DFT results

Calculations on Rb3TaS4 [Pnma] (window: 120 400) with r2SCAN+rVV10 yield an absolute Raman efficiency of the dominant line in the 120–400 cm⁻¹ window of 95.3 10⁻⁹ per cm and steradian, a total Raman scattering efficiency in the 120–400 cm⁻¹ range (excluding LO modes) of 465.8 10⁻⁹ per cm and steradian, a Raman area ratio A_peak/A_total (strongest peak within 120–400 cm⁻¹ over full spectrum) of 11 % and a highest Γ-point phonon frequency without LO–TO splitting of 447 cm-1.